Calculated properties

r²SCAN+U+rVV10 gives TlVHCl6 (space group #1) a formation energy from the elements of -1.1 eV/atom.
r2SCAN meta-GGA predicts that Hf3MoRu2 (space group #123) has a formation energy from the elements of -0.6 eV/atom.